orthorhombic Y2RhPt5 (Pbam), neutral H_i center, 32-atom cell | DFT-PBEsol | density of states within about 0.4 eV of the Fermi level: 0.714 states/eV per atom
ZrSn (Cmcm) | DFT (LDA) | density of states within about 0.4 eV of the Fermi level: 0.495 states/eV per atom
orthorhombic Y3Zn2Al3 (Cmcm), neutral Al_Y center (next to 5 Al, 6 Y and 4 Zn), 48-atom cell | mTASK | density of states within about 0.4 eV of the Fermi level: 0.451 states/eV per atom
tetragonal TiV2Sn (P4_2/mmc) | DFT-PBEsol | density of states within about 0.4 eV of the Fermi level: 1.377 states/eV per atom
monoclinic Hf2ZrFe4Ge4 (C2/m), neutral Zr_Hf center, 33-atom cell | DFT (r2SCAN) (remark: doubtful: the cells may differ in a second way, such as a distortion that only some of them made, so their differences needn't come from the stated change) | density of states within about 0.4 eV of the Fermi level: 0.500 states/eV per atom | spin polarisation near the Fermi level: -33.57 %
orthorhombic YbCuPbSe3 (Cmcm), neutral H_i center, 36-atom cell | DFT-PBEsol | density of states within about 0.4 eV of the Fermi level: 2.281 states/eV per atom
tetragonal Mg3AuZn2 (P4/mmm), Al_Zn center, 1 in 8 | optPBE-vdW | density of states within about 0.4 eV of the Fermi level: 0.312 states/eV per atom
trigonal Ca2Au2PSb (P3m1), neutral V_Ca center (site 1 of 2), 24-atom cell | r2SCAN+SOC (remark: doubtful) | density of states within about 0.4 eV of the Fermi level: 0.250 states/eV per atom
hexagonal Mg3Pt3In2 (P6_3/mcm), neutral Ne_i center, 32-atom cell | DFT (LDA) | density of states within about 0.4 eV of the Fermi level: 0.341 states/eV per atom
trigonal Ta3Mn7FeAl (P3m1) | DFT-PBEsol | density of states within about 0.4 eV of the Fermi level: 1.194 states/eV per atom | spin polarisation near the Fermi level: -0.04 % | largest spin moment on one atom: 0.583 μB
Co4N (Pm-3m), Sb substituting for Co (12-fold site), 1 in 28 | r2SCAN+rVV10 | density of states within about 0.4 eV of the Fermi level: 0.788 states/eV per atom | spin polarisation near the Fermi level: -74.37 % | net spin moment of the cell: 43.83 μB | largest spin moment on one atom: 2.114 μB
monoclinic YW5 (P2/m) | DFT-PBEsol | density of states within about 0.4 eV of the Fermi level: 0.642 states/eV per atom | highest zone-centre vibration of the computed cell: 256.4 cm⁻¹
Nb5Se4 (I4/m), Zr substituting for Nb (12-fold site), 1 in 15 | hybrid DFT (HSE06) | density of states within about 0.4 eV of the Fermi level: 0.412 states/eV per atom
monoclinic Ta10VCr (C2/m) | DFT-PBEsol | density of states within about 0.4 eV of the Fermi level: 1.286 states/eV per atom | shear modulus (Hill average): 59.63 GPa | Young's modulus (Hill average): 163.3 GPa | Poisson's ratio (Hill average): 0.369 | longitudinal speed of sound in a polycrystal: 4.272 km/s | transverse speed of sound in a polycrystal: 1.944 km/s
hexagonal Cu6InSn (P-6m2) | hybrid DFT (HSE06) | density of states within about 0.4 eV of the Fermi level: 0.209 states/eV per atom
CaMg14Zr (P4/mmm), neutral Zr-on-Mg antisite (site 1 of 5), 32-atom cell | hybrid DFT (HSE06) | density of states within about 0.4 eV of the Fermi level: 0.493 states/eV per atom